Calculated properties

## MoBSe3 (P-3m1)
DD-r²SCANH with spin-orbit coupling results
DD-r²SCANH Eg(min. direct) − Eg(fundamental): 0.33 eV

## YCuSe2 (P3m1)
DD-r²SCANH with spin-orbit coupling results
DD-r²SCANH Eg(min. direct) − Eg(fundamental): 0.51 eV

## Al2(CN2)3 (R-3c)
DD-r²SCANH results
DD-r²SCANH Eg(min. direct) − Eg(fundamental): 0.03 eV

## CaIn2O4 (Pnma)
DD-r²SCANH with spin-orbit coupling results
DD-r²SCANH Eg(min. direct) − Eg(fundamental): 0.00 eV

## CaSeO4 (Cmce)
DD-r²SCANH with spin-orbit coupling results
DD-r²SCANH Eg(min. direct) − Eg(fundamental): 0.26 eV

## YZnPO (R-3m)
DD-r²SCANH with spin-orbit coupling results
DD-r²SCANH Eg(min. direct) − Eg(fundamental): 0.06 eV

## Tl2MoO6 (C2/c)
DD-r²SCANH with spin-orbit coupling results
DD-r²SCANH Eg(min. direct) − Eg(fundamental): 0.00 eV

## Ca2BiO2(AsO4) (Cmc21)
DD-r²SCANH with spin-orbit coupling results
DD-r²SCANH Eg(min. direct) − Eg(fundamental): 0.01 eV